PBEsol run on Cr4VN5 (R-3m) (remark: doubtful; another spin order may be lower) finished: total spin moment = 8.00 μB per formula unit
r2SCAN+U+rVV10 run on Ni6GeO8 (No. 65) finished: net moment per formula unit = 0.00 μB